crystal, symmetry, system, theory, remark, result
YHfPt6, P4/mmm, -, AM05, -, D(E) averaged from about 0.2 eV below to about 0.2 eV above E_F 0.482 states/eV per atom
CrB3, R-3m, -, PBEsol, -, D(E) averaged from about 0.2 eV below to about 0.2 eV above E_F 0.190 states/eV per atom
Bi₂SbTe, R3̄m, "(112̄0) surface plane, 9.2 Å film", PBEsol, doubtful, D(E) averaged from about 0.2 eV below to about 0.2 eV above E_F 0.457 states/eV per atom
Sn₈GeSi, I4̄, -, r2SCAN+SOC, -, D(E) averaged from about 0.2 eV below to about 0.2 eV above E_F 0.015 states/eV per atom
SnZnRhIr, F4̄3m, "(110) surface plane, 4.4 Å film", r2SCAN+SOC, doubtful, D(E) averaged from about 0.2 eV below to about 0.2 eV above E_F 0.657 states/eV per atom
Zn₂Pt₂Rh₂MoNb, C222, -, r²SCAN, -, D(E) averaged from about 0.2 eV below to about 0.2 eV above E_F 0.589 states/eV per atom
Al₂RhRu₂Mo, P4mm, -, revTPSS, -, D(E) averaged from about 0.2 eV below to about 0.2 eV above E_F 0.558 states/eV per atom
NiSi, Imma, on the lattice of NiAl, BLYP, -, D(E) averaged from about 0.2 eV below to about 0.2 eV above E_F 0.594 states/eV per atom; average electron speed at the Fermi level 4.373 10⁵ m/s